Calculations on the manganese germanide Mn5Ge2 (space group No. 72) with DFT (r2SCAN) (remark: without LO-TO splitting) yield a top zone-centre optical mode of 278 1/cm.
Calculations on SrY8 intermetallic (space group No. 69) with DFT (r2SCAN) yield a magnetisation μ0M of 0.034 T and a spin polarization at the Fermi level of 46 %.
Calculations on Y2Ag2Au intermetallic (space group No. 139) with DFT (r2SCAN) yield a 11 component of the elastic stiffness tensor in Voigt notation of 116 GPa, a 12 component of the elastic stiffness tensor in Voigt notation of 80.3 GPa, a 13 component of the elastic stiffness tensor in Voigt notation of 70.6 GPa, a 33 component of the elastic stiffness tensor in Voigt notation of 115 GPa, a 44 component of the elastic stiffness tensor in Voigt notation of 36.0 GPa and a 66 component of the elastic stiffness tensor in Voigt notation of 50.8 GPa.
With the study of a defect (r2SCAN, along one configuration coordinate), we obtain for Mn replacing Ti (Mn_Ti) in PZT 60/40 (Pb5Zr3Ti2O15) (space group No. 8) a full width at half height of the defect luminescence band at room temperature of 0.68 eV and a defect Huang-Rhys factor S of 20.2.
With r2SCAN+SOC, we obtain for the cobalt zirconium tantalum silicide Co4ZrTaSi4 (space group No. 65) ((001) in-plane biaxial strain of +0.8%) a volume of 13.0 Å^3/atom.
Calculations on the copper gold fluoride CuAuF5 (space group No. 2) with DFT (r2SCAN) yield a me* at 26° from c of 1.3 m₀ and an electron effective mass me* (26° off the b-axis) of 2.2 m₀.
Calculations on CoFeBr6 (space group C2/m) with r2SCAN+U+rVV10 yield an average Bader charge of Co of 1.20 e, an average Bader charge of Fe of 1.47 e and an average Bader charge of Br of -0.44 e.
Calculations on L12 Pt3Ag (under uniaxial strain of +1.6% in the [001] direction) with hybrid DFT (HSE06) yield a near-Fermi-level density of states (DOS, window half-width ≈ 0.2 eV) of 0.643 states/eV per atom, an average band velocity magnitude at EF of 5.488 10⁵ m/s, an E(ε) − E(0) of 1.614 meV atom⁻¹ and a tension-positive uniaxial stress of 2.002 GPa.